First-principles data

We ran r2SCAN on SrAg2GaSi in I4mm and found that its unit cell volume is 209.7 Å³ and its number of atoms in the cell is 10.
When CsH$_{3}$ in Cmcm is calculated with r2SCAN, the unit cell volume (Z = 4) is 330.2 Å³.
When Na$_{2}$LiAgO$_{2}$ in Ibam is calculated with r2SCAN, the unit cell volume is 315.8 Å³ and the number of atoms in the cell is 24.
We ran r2SCAN on K$_{3}$LiO$_{2}$ in Pn$\bar{3}$m and found that its unit cell volume (12 atoms) is 230.5 Å³.
We ran PBEsol on LaY$_{2}$AlO$_{6}$ in R3 and found that its unit cell volume (hexagonal axes, Z = 3) is 400.6 Å³.
We ran PET-MAD-S 1.6 (machine-learned potential) on Sr$_{2}$HfTiO$_{6}$ in P4/mmm and found that its unit cell volume (10 atoms) is 129.3 Å³.
When Ta$_{3}$B$_{3}$N in Cmcm is calculated with r2SCAN, the unit cell volume is 283.4 Å³, the number of atoms in the cell is 28 and the volume per atom is 10.12 Å³.
We ran r2SCAN+U on YNiCoO$_{4}$ in Pnma and found that its unit cell volume is 294.6 Å³ and its number of formula units Z is 4.